With PBEsol on HSE06 bands + SOC, we obtain for HfSnS4 [I-4] an isotropically averaged electron mobility μe at 300 K of 45.43 cm² V⁻¹ s⁻¹, a mobility of electrons within the basal plane at T = 300 K of 42.26 cm² V⁻¹ s⁻¹ and a 300 K electron mobility along the crystallographic c-axis of 51.78 cm² V⁻¹ s⁻¹.